DFT results

r2SCAN+SOC gives free holes in cubic ordered Mg₀.₇₅Hg₀.₂₅Se (P4̄3m, cubic) a maximum PF/τ at 300 K with a Seebeck coefficient of at least 100 μV/K in magnitude of 11 ×10¹⁰ W/(m K² s).
r2SCAN with HSE06 band edges gives ReB₂/AlN(101̄0) (remark: this method failed its lab check) an n-type Schottky barrier of 2.40 eV and a p-type Schottky barrier of 3.21 eV.
r²SCAN predicts that B4TeSe3S4 (P1) has a direction-averaged optical dielectric constant of 4.355 and a directionally averaged long-wavelength refractive index of 2.087.
mBEEF gives Bi2Os2O7 (Fd-3m) (remark: doubtful: it includes the strain energy of another functional's geometry) a formation enthalpy of -1.01 eV per atom.
r²SCAN predicts that KNaB12H12 (P1) has an electron density-of-states effective mass of 0.55 mₑ, a 300 K effective density of conduction-band states N_C of 1e+19 cm⁻³, an energy separation to the next conduction band of 0.73 eV, a hole effective mass of 11 mₑ, an effective hole mass for density of states calculations of 11 mₑ and a valence-band effective DOS at 300 K of 8.6e+20 cm⁻³.
a calculation of effective masses (r2SCAN on HSE06's structure, without spin-orbit coupling) predicts that rhombohedral BN (R3m, rhombohedral) has an electron effective mass for density of states calculations of 1.23 mₑ, a density of states effective mass of holes m_dh of 1.52 mₑ, a mean hole effective mass m_h* of 0.86 mₑ, a minimum CB to CB+1 separation ΔE_min around the CBM of 1.42 eV, a m*_e along the lightest axis of 0.43 mₑ and a maximum directional electron effective mass of 0.67 mₑ.
r²SCAN gives tetragonal LaYCuAg (P4mm, tetragonal) a wavelength of the dip in reflectivity of 520 nm and a reflectance at the local minimum of the reflection spectrum of 42 %.
r²SCAN gives triclinic CrMn₂Fe₄ (P1, triclinic) a per-atom electron population of the occupied Cr(3d) states of 5.0, a chromium 3d band centre (filled states only, Fermi level at zero) of -2.96 eV, a per-atom electron population of the occupied Mn(3d) states of 5.8, a manganese 3d band centre (filled states only, Fermi level at zero) of -2.25 eV, a per-atom electron population of the occupied Fe(3d) states of 6.8 and an iron 3d band centre (filled states only, Fermi level at zero) of -2.43 eV.
r2SCAN+SOC gives free holes in triclinic Ag₂CuAsO₄ (P1, triclinic) (remark: The undoped crystal's own electrons and holes change the coefficient by 10 μV/K or more up to 10¹⁸ per cm³ at 300 K, up to 10²⁰ at 600 K and up to 10²¹ at 900 K, and the second set's often at heavier doping and lower temperature too. Those values, of which some even have their sign reversed, hang on the gap, and on giving electrons and holes the same relaxation time. r2SCAN usually makes a gap too narrow. HSE06 gives these bands a gap of 1.07 eV) a Seebeck coefficient S at T = 600 K and doping concentration 1e+18 cm⁻³ of -209 uV/K, a Seebeck coefficient S at T = 600 K and doping concentration 1e+19 cm⁻³ of -132 uV/K, a Seebeck coefficient S at T = 600 K and doping concentration 1e+20 cm⁻³ of 295 uV/K and a Seebeck coefficient S at T = 600 K and doping concentration 1e+21 cm⁻³ of 182 uV/K.
r²SCAN gives tetragonal Co₂TaAl (P4/mmm, tetragonal) a Co-3d N(E_F) per eV per Co atom of 0.25, a Ta-5d N(E_F) per eV per Ta atom of 0.63 and an Al-3p N(E_F) per eV per Al atom of 0.17.
r2SCAN+rVV10 with HSE06 band edges gives the O_Sb defect in hexagonal ordered Ba₁.₅Sr₁.₅SbN (P6₃/mmc, hexagonal) (site at 0 0 0, multiplicity 2, Wyckoff letter a) (remark: further charges may be stable) a ZPL energy for hole capture by the 0 charge state of 0.82 eV, a relaxation energy for hole capture in charge state 0 of 0.36 eV, an average phonon energy for hole capture in charge state 0 of 27 meV, a lower bound on the Huang–Rhys factor S for hole capture in charge state 0 of 13.1 and a luminescence peak if a centre of charge 0 captures a hole radiatively of 0.46 eV.
r2SCAN with HSE06 band edges predicts that the V_Al defect in titanite-type CaAlTaO₅ has a zero-phonon energy for electron capture at a centre of charge -2 of 3.58 eV, a relaxation energy for electron capture in charge state -2 of 1.62 eV, an average vibrational quantum for electron capture by a centre of charge -2 of 57 meV, a lower limit on the Huang–Rhys factor for electron capture by a center of charge -2 of 28.6, a classical barrier height E_b for radiationless electron capture at defect charge -2 of 0.59 eV and a PL peak position for radiative electron capture by the -2 charge state of 1.96 eV.